Simulation summary

At the PBEsol level, cubic titanium difluoride (space group Fm-3m) shows a unit cell volume of 132.5 Å³ and a number of formula units Z of 4. According to r2SCAN, trigonal K3LiBe2H8 (potassium lithium beryllium hydride) (space group P-3m1) has a unit cell volume (14 atoms) of 176.8 Å³ and a volume per atom of 12.63 Å³. According to PET-OMat-S (machine-learned potential), tetragonal Hf2ZrTiO8 (hafnium zirconium titanium oxide) (space group P-42m) has a unit cell volume of 131.5 Å³ and a number of formula units Z of 1. According to r²SCAN+rVV10, cubic MoFeGe (molybdenum iron germanide) (space group F-43m) has a unit cell volume of 172.6 Å³, a number of atoms in the cell of 12 and a volume per atom of 14.38 Å³. According to r²SCAN+U, orthorhombic vanadyl dichloride (space group Imm2) has a unit cell volume (8 atoms) of 158.0 Å³. According to r2SCAN, hexagonal Y4ZnC2Bi (space group P-6m2) has a unit cell volume (8 atoms) of 175.3 Å³ and a volume per atom of 21.92 Å³. According to HISS, orthorhombic Ga3In2P3TeSe2 (space group Pmm2) has a unit cell volume of 273.5 Å³ and a number of atoms in the cell of 11. According to r2SCAN, HfRh4Ag2Si (space group P4/mmm) has a unit cell volume of 119.7 Å³ and a number of formula units Z of 1. At the r2SCAN level, orthorhombic Th-Cu compound Th5Cu6 (space group Cmmm) shows a unit cell volume of 478.7 Å³ and a number of atoms in the cell of 22. At the WC level, ZrIr (space group P4/mmm) shows a unit cell volume (Z = 1) of 34.69 Å³ and a volume per atom of 17.34 Å³. At the revPBE level, monoclinic strontium gallate (space group P2_1/c) shows a unit cell volume of 859.0 Å³, a number of formula units Z of 8 and a volume per atom of 15.34 Å³. According to r²SCAN+U+rVV10, tetragonal AlTiS3 (aluminum titanium sulfide) (space group I4_1/amd) has a unit cell volume (Z = 16) of 1560 Å³. According to PBEsol, cubic Sc-Cd-Zn compound ScCd2Zn (space group Fm-3m) has a unit cell volume of 299.2 Å³ and a number of formula units Z of 4. According to r2SCAN, rhombohedral BTO has a unit cell volume (hexagonal axes) of 195.4 Å³, a number of atoms in the cell of 15 and a volume per atom of 13.03 Å³. According to BLYP, α-MoSi2 (space group I4/mmm) has a unit cell volume (Z = 2) of 85.50 Å³. According to optPBE-vdW, TiWCu (space group P4/nmm) has a unit cell volume of 89.79 Å³ and a number of atoms in the cell of 6.